Simulation summary

## alpha-AgSbS2 [C2/c], holes
r2SCAN with spin–orbit coupling results
peak thermoelectric power factor per relaxation time at room temperature: 18 ×10¹⁰ W/(m K² s)
peak thermoelectric power factor per relaxation time at 600 K: 31 ×10¹⁰ W/(m K² s)
peak thermoelectric power factor per relaxation time at 900 K: 37 ×10¹⁰ W/(m K² s)

## ThBa3Se7 [Imm2], hole transport
HSE06 with spin–orbit coupling results
peak thermoelectric power factor per relaxation time at room temperature: 8.3 ×10¹⁰ W/(m K² s)
peak thermoelectric power factor per relaxation time at 600 K: 13 ×10¹⁰ W/(m K² s)
peak thermoelectric power factor per relaxation time at 900 K: 14 ×10¹⁰ W/(m K² s)